DFT results

LDA predicts that Zr3Pt (Pm-3n, #223) has a volume of the conventional unit cell of 152.2 Å³, a number of formula units Z of 2 and a volume per atom of 19.03 Å³.
OFR2 predicts that CaCrRh2 (P4/mmm, #123) has a volume of the conventional unit cell (Z = 1) of 64.09 Å³.
rev-vdW-DF2 gives Cu12Sb4S13 (I-43m, #217) a volume of the conventional unit cell (58 atoms) of 1100 Å³.
MEAM (force field) predicts that MnCoNi2 (Pmmm, #47) has a volume of the conventional unit cell of 45.27 Å³ and a number of formula units Z of 1.
r²SCAN gives TiCrSi2 (Pbam, #55) a volume of the conventional unit cell of 639.4 Å³ and a number of atoms in the cell of 48.
r2SCAN+rVV10 gives Na2CuZr2S5 (R3m, #160) a volume of the conventional unit cell (hexagonal axes, 30 atoms) of 602.4 Å³ and a volume per atom of 20.08 Å³.
PET-OMAD-S (machine-learned potential) predicts that copper indium telluride (CuInTe2) (C2/m, #12) has a volume of the conventional unit cell (8 atoms) of 191.3 Å³.
PET-OMAD-S (machine-learned potential) predicts that TaVWSi6 (Fmm2) has a volume of the conventional unit cell (36 atoms) of 485.1 Å³.
PBEsol gives Lu4S (R-3m) a volume of the conventional unit cell (hexagonal axes) of 373.6 Å³, a number of atoms in the cell of 15 and a volume per atom of 24.91 Å³.
HSE06 gives ZrHgS2 (R-3m, #166) a volume of the conventional unit cell (hexagonal axes, Z = 3) of 333.5 Å³ and a volume per atom of 27.79 Å³.
PET-OMAD-S (machine-learned potential) predicts that RbIrS2 (R3m, #160) has a volume of the conventional unit cell (hexagonal axes) of 248.5 Å³ and a number of formula units Z of 3.
PBE predicts that Rb2Pd3Te4 (Fddd, #70) has a volume of the conventional unit cell (Z = 8) of 2394 Å³.